We ran HSE06+SOC on CsCl-type TlI [Pm-3m] and found that its σ/τ at zero doping and T = 900 K is 0.0036 ×10¹⁸ per Ω m s.

When orthorhombic indium protactinium sulfide In2Pa2S5 [Cmce, #64] is calculated with HSE06, the max abs(m) in Pa atomic spheres is 0.84 μ_B.

When AgInSnSe4 [I-4] is calculated with r2SCAN+rVV10, the B/G ratio is 2.15, the vl is 3.08 km s⁻¹, the transverse wave speed cT is 1.65 km s⁻¹, the average sound velocity is 1.85 km s⁻¹, the T_Debye is 181 K and the κL,min is 0.39 W/m-K.

When hexagonal calcium silver phosphide CaAgP [P-62m, #189] is calculated with r²SCAN, the phonon band center is 166 cm⁻¹, the TD derived from the average phonon frequency is 319 K, the widest gap in the phonon density of states is 0 cm⁻¹, the zero-point vibrational energy (ZPVE) is 30.9 meV atom⁻¹ and the gravimetric heat capacity at constant volume (298 K) is 0.393 J/g·K.